HISS gives orthorhombic Ga2SiO5 (Cmcm, No. 63) a volume of the unit cell of 314.4 Å³ and a number of atoms in the cell of 32.
AM05 predicts that tetragonal BaIr2As2 (I4/mmm, No. 139) has a volume of the unit cell (10 atoms) of 208.5 Å³.